Simulation summary

According to HISS, FeGa [Pm-3m, no. 221] (remark: doubtful: the run may have ended in a false, metastable or unconverged electronic or spin state) has a cell volume V of 28.40 Å³ and a number of atoms in the cell of 2. At the r2SCAN+rVV10 level, C10H20N2O2 [P-1] shows a cell volume V of 548.8 Å³ and a number of formula units Z of 2. According to SevenNet-0+D3(BJ) (machine-learned potential), TiO2 [P3221] has a cell volume V of 151.5 Å³ and a number of atoms in the cell of 9. According to HSE06, HfV2Mn [Immm] has a cell volume V of 115.3 Å³ and a number of formula units Z of 2. According to SevenNet-0 (machine-learned potential), Zn3CdIr4Rh4Al4 [P-43m, no. 215] has a cell volume V of 227.0 Å³ and a number of atoms in the cell of 16. At the PBE level, sylvite (KCl) shows a cell volume V (8 atoms) of 259.8 Å³. At the PBEsol level, 4H-ZnSe [P63mc] shows a cell volume V of 179.3 Å³, a number of formula units Z of 4 and a volume per atom of 22.41 Å³. At the r2SCAN level, LiMgInF6 [P312, no. 149] shows a cell volume V of 100.7 Å³ and a number of formula units Z of 1. According to PET-OMAD-S (machine-learned potential), MgPb7Se7S [Cm, no. 8] has a cell volume V (32 atoms) of 866.4 Å³. At the r2SCAN level, AmCmV2O8 [I-4m2, no. 119] shows a cell volume V (24 atoms) of 342.2 Å³. At the PET-OMAD-S (machine-learned potential) level, Ag2Cu3Al3 [R32, no. 155] shows a cell volume V (hexagonal axes, Z = 3) of 340.2 Å³ and a volume per atom of 14.17 Å³. According to PET-MAD-S 1.6 (machine-learned potential), rutile MoO2 has a cell volume V (6 atoms) of 65.64 Å³.